PBE gives HfZrN2 (P4/mmm, #123) (remark: doubtful: it includes the strain energy of another functional's geometry) a mixing energy relative to ZrN and HfN in the Fm-3m structure of -12.94 meV per atom.